Task: estimate the PBEsol result for Ga3AlPAs3 (R3m).
Answer: volume of the unit cell (hexagonal axes, 24 atoms) 529.3 Å³ and volume per atom 22.05 Å³